First-principles data

ZrSn3Te8 (space group Cm)
functional: r2SCAN+D3(BJ)
conventional cell volume (24 atoms): 775.9 Å³

Ta4GaC4 (space group I4/m)
functional: GGA-PBEsol
volume of the conventional unit cell (Z = 2): 216.9 Å³
volume per atom: 12.05 Å³

monoclinic PbCrO4
functional: rVV10
unit cell volume (Z = 4): 359.8 Å³
volume per atom: 14.99 Å³

MnPtCu2 (space group I4/mmm)
functional: r²SCAN
unit cell volume (Z = 2): 105.9 Å³
volume per atom: 13.24 Å³

YCuW2O8 (space group P2/c, monoclinic)
functional: r²SCAN
cell volume (24 atoms): 292.8 Å³

LiNaBi2Te4 (space group P2/m, monoclinic)
functional: r²SCAN
volume of the unit cell: 251.8 Å³
number of formula units Z: 1
volume per atom: 31.47 Å³

TaNbSe5 (space group Cm, monoclinic)
functional: GGA-PBE
unit cell volume: 450.3 Å³
number of formula units Z: 2
volume per atom: 32.16 Å³

Mg2FeAlTi2(PO4)6 (space group R3)
functional: r2SCAN+U
conventional cell volume (hexagonal axes, Z = 3): 1273 Å³

Zr3Ti3Sn2P (space group P-62m, hexagonal)
functional: HSE06
volume of the unit cell: 172.0 Å³
number of formula units Z: 1

PdCu2Al3 (space group P4/mmm, tetragonal)
functional: MACE-MPA-0 (machine-learned potential)
cell volume V: 81.68 Å³
number of formula units Z: 1
volume per atom: 13.61 Å³

Cu2Se3 (space group Fdd2)
functional: r2SCAN+rVV10
unit cell volume (40 atoms): 813.2 Å³

SnPtO4 (space group I41md, tetragonal)
functional: HSE06
unit cell volume (24 atoms): 272.5 Å³